Simulation summary

Ca$_3$IrGa$_3$Ge$_2$ in P$\bar{6}$2m
functional: DFT-r2SCAN
unscreened free-carrier plasma energy ħω_p: 3.74 eV
minimum Drude plasma frequency over polarization directions: 3.01 eV
lowest plasmon excitation energy: 14.20 eV
total solar absorptance of an opaque surface: 49 %
light transmittance τ$_v$ of a 10 nm layer: 21 %
width of the hyperbolic frequency range: 0.00 eV

InF in P4/nmm
functional: r²SCAN+rVV10
unscreened free-carrier plasma energy ħω_p: 2.33 eV
minimum Drude plasma frequency over polarization directions: 1.89 eV
lowest plasmon excitation energy: 0.73 eV
interband transition threshold: 1.57 eV
width Δ(ħω) of the transparency band above the plasmon: 0.84 eV
total solar absorptance of an opaque surface: 66 %

Sc$_2$SbTe in R3m
functional: r²SCAN+rVV10
unscreened free-carrier plasma energy ħω_p: 2.82 eV
minimum Drude plasma frequency over polarization directions: 1.78 eV
lowest plasmon excitation energy: 16.10 eV
interband transition threshold: 0.55 eV
total solar absorptance of an opaque surface: 60 %
light transmittance τ$_v$ of a 10 nm layer: 32 %

Nb4C3S in P63/mmc
functional: DFT-r2SCAN
unscreened free-carrier plasma energy ħω_p: 4.49 eV
minimum Drude plasma frequency over polarization directions: 3.02 eV
lowest plasmon excitation energy: 23.14 eV
plasmonic figure of merit −ε′/ε″ at 633 nm: 0.28
total solar absorptance of an opaque surface: 37 %
light transmittance τ$_v$ of a 10 nm layer: 18 %

Hf$_4$BN$_2$ in Cmcm
functional: DFT-r2SCAN
unscreened free-carrier plasma energy ħω_p: 3.20 eV
minimum Drude plasma frequency over polarization directions: 2.80 eV
lowest plasmon excitation energy: 19.84 eV
plasmonic figure of merit −ε′/ε″ at 633 nm: 0.06
total solar absorptance of an opaque surface: 47 %
light transmittance τ$_v$ of a 10 nm layer: 33 %

La$_4$PtAg$_3$ in Pmm2
functional: DFT-r2SCAN
unscreened free-carrier plasma energy ħω_p: 3.34 eV
minimum Drude plasma frequency over polarization directions: 2.98 eV
lowest plasmon excitation energy: 11.12 eV
plasmonic figure of merit −ε′/ε″ at 633 nm: 0.60
total solar absorptance of an opaque surface: 40 %
light transmittance τ$_v$ of a 10 nm layer: 43 %

Ba3Mg2Ag7 in R-3m
functional: DFT-r2SCAN
unscreened free-carrier plasma energy ħω_p: 3.39 eV
lowest plasmon excitation energy: 7.96 eV
plasmonic figure of merit −ε′/ε″ at 633 nm: 1.0
total solar absorptance of an opaque surface: 30 %
light transmittance τ$_v$ of a 10 nm layer: 36 %
width of the hyperbolic frequency range: 0.00 eV

YbFe$_4$Ge$_2$ in P4$_2$/mnm
functional: DFT-r2SCAN
unscreened free-carrier plasma energy ħω_p: 3.55 eV
minimum Drude plasma frequency over polarization directions: 3.24 eV
plasmonic figure of merit −ε′/ε″ at 633 nm: 0.19
total solar absorptance of an opaque surface: 41 %
light transmittance τ$_v$ of a 10 nm layer: 32 %
absorptive part ε$_2$ of the interband dielectric function averaged from 800 to 2500 nm: 40

Ca2TiNbN4 in P2/m
functional: DFT-r2SCAN
unscreened free-carrier plasma energy ħω_p: 4.09 eV
minimum Drude plasma frequency over polarization directions: 3.73 eV
lowest plasmon excitation energy: 1.32 eV
width Δ(ħω) of the transparency band above the plasmon: 0.41 eV
total solar absorptance of an opaque surface: 61 %
light transmittance τ$_v$ of a 10 nm layer: 54 %

Y4HfIr5 in P4/mmm
functional: DFT-r2SCAN
unscreened free-carrier plasma energy ħω_p: 4.13 eV
minimum Drude plasma frequency over polarization directions: 3.43 eV
lowest plasmon excitation energy: 13.01 eV
plasmonic figure of merit −ε′/ε″ at 633 nm: 0.55
total solar absorptance of an opaque surface: 38 %
light transmittance τ$_v$ of a 10 nm layer: 41 %

SrIr2Ga9 in P6/mmm
functional: DFT-r2SCAN
unscreened free-carrier plasma energy ħω_p: 3.19 eV
minimum Drude plasma frequency over polarization directions: 3.00 eV
lowest plasmon excitation energy: 14.58 eV
total solar absorptance of an opaque surface: 45 %
light transmittance τ$_v$ of a 10 nm layer: 13 %
width of the hyperbolic frequency range: 0.00 eV

V$_4$ZnC$_2$S in P$\bar{6}$m2
functional: DFT-r2SCAN
unscreened free-carrier plasma energy ħω_p: 3.27 eV
minimum Drude plasma frequency over polarization directions: 3.17 eV
lowest plasmon excitation energy: 22.04 eV
total solar absorptance of an opaque surface: 42 %
light transmittance τ$_v$ of a 10 nm layer: 22 %
width of the hyperbolic frequency range: 0.00 eV